| Compound | Space group | Theory | Lowest direct exciton energy (G0W0+BSE) [eV] | Computed electron–hole binding energy counted in the optical gap E_opt [eV] |
|---|---|---|---|---|
| ordered In1.5Ga0.5O3 | No. 148 | G0W0 with the Bethe-Salpeter equation (from r²SCAN) | 3.29 | 0.18 |